Calculated properties

| crystal | symmetry | system | method | atomic volume [A^3/atom] |
|---|---|---|---|---|
| orthorhombic Cs<sub>3</sub>Au<sub>2</sub>Br | Immm, #71 | P = 3 GPa | DFT-r2SCAN | 39 |